Simulation summary

Crystal	Symmetry	Functional	Result
KCoTiO4	Pma2	the Bethe-Salpeter equation (on r2SCAN's bands)	total oscillator strength of the lowest bright exciton 0.18 per nm³; exciton singlet–triplet splitting 607.1 meV; oscillator strength f of the lowest-energy bright exciton, maximized over light polarization 0.6 per nm³; BSE-calculated electron–hole binding energy of the lowest-lying spin-singlet exciton 1.542 eV; energy offset ΔE of the lowest optically bright exciton from the lowest singlet state 801 meV; splitting between the lowest singlet and the first non-dark singlet 633 meV
Pb2(BO3)Br	P321	the Bethe-Salpeter equation (on r2SCAN's bands)	total oscillator strength of the lowest bright exciton 3.88 per nm³; exciton singlet–triplet splitting 198.1 meV; oscillator strength f of the lowest-energy bright exciton, maximized over light polarization 5.8 per nm³; BSE-calculated electron–hole binding energy of the lowest-lying spin-singlet exciton 0.485 eV; energy offset ΔE of the lowest optically bright exciton from the lowest singlet state 0.000 meV
orthorhombic lead(II) bromide	-	the Bethe-Salpeter equation (on r2SCAN's bands)	total oscillator strength of the lowest bright exciton 2.30 per nm³; exciton singlet–triplet splitting 90.3 meV; BSE-calculated electron–hole binding energy of the lowest-lying spin-singlet exciton 0.286 eV; energy offset ΔE of the lowest optically bright exciton from the lowest singlet state 0.000 meV
KCaH3	Pnma	the Bethe-Salpeter equation (on r2SCAN's bands)	total oscillator strength of the lowest bright exciton 2.74 per nm³; exciton singlet–triplet splitting 293.1 meV; oscillator strength f of the lowest-energy bright exciton, maximized over light polarization 8.2 per nm³; BSE-calculated electron–hole binding energy of the lowest-lying spin-singlet exciton 1.114 eV; energy offset ΔE of the lowest optically bright exciton from the lowest singlet state 230 meV